Calculated properties

| crystal | space group | functional | remark | result |
|---|---|---|---|---|
| Y3Ni8Ge8 | P4/mmm | r2SCAN | - | net magnetic moment 0.00 μB per formula unit |
| Li3La3Te2O12 | Ia-3d | HSE06 | - | magnetic moment 0.00 μB/formula unit |
| NbV2O7 | Pa-3 | r2SCAN+U | - | net magnetic moment 1.0 μB per formula unit |
| ScTiNbB6 | R3m | r2SCAN | - | total magnetic moment 0.00 μB/formula unit |
| Tl2CuNiCl6 | P-3m1 | PBEsol | another spin order may be lower | net magnetisation per formula unit 1.0 μB |
| EuMgRuH6 | F-43m | r2SCAN | - | total spin moment per formula unit 7.00 μB |
| Zr4PtCu | I422 | PBEsol | - | net magnetic moment 0.00 μB/formula unit |
| SbTe2Se6 | P-31m | r2SCAN+rVV10 | - | total magnetic moment 0.00 μB per formula unit |
| CsIr2B2 | I4/mmm | r2SCAN+rVV10 | - | net magnetic moment 0.00 μB/formula unit |
| Mg4NiRh | I422 | r2SCAN | - | total magnetic moment 0.00 μB per formula unit |
| cubic spinel nickel rhodite | - | r2SCAN | - | magnetic moment 0.00 μB per formula unit |
| AuGa2O4H | R-3m | r2SCAN | - | net magnetisation per formula unit 0.00 μB |
| FeCoNi2 | P4/mmm | r2SCAN | - | net magnetisation per formula unit 5.99 μB |
| MnCr2Te4 | P-1 | r2SCAN | - | total spin moment per formula unit 0.00 μB |
| CoMoF6 | R-3 | PBEsol | not the ground state | magnetic moment 4.48 μB/formula unit |
| BeTiN2 | Pnma | r2SCAN | - | magnetic moment 0.00 μB per formula unit |